At the r²SCAN+rVV10 with HSE06 band edges level, Al vacancy in Al4SbAs3 in P-43m (remark: further charges may be stable) shows a zero-phonon transition energy for electron capture by the q = +1 defect of 0.87 eV, a structural relaxation energy after a defect of charge +1 captures an electron of 0.74 eV, an average phonon energy ⟨ħω⟩ for electron trapping at a defect of charge +1 of 15 meV and a classical barrier height E$_{b}$ for radiationless electron capture at defect charge +1 of 0.01 eV.
At the r²SCAN+rVV10 with HSE06 band edges level, Te-site O (OTe) in cubic magnesium telluride in F-43m, #216 shows a no-phonon line energy for hole trapping by the defect in charge state -1 of 2.84 eV, a relaxation energy for hole capture in charge state -1 of 0.20 eV, a mean phonon energy ħω for hole capture at q = -1 of 36 meV, a lower bound on the Huang–Rhys factor S for hole capture in charge state -1 of 5.5, a classical hole capture barrier (q = -1) of 8.75 eV and an emission peak energy for radiative hole capture in charge state -1 of 2.64 eV.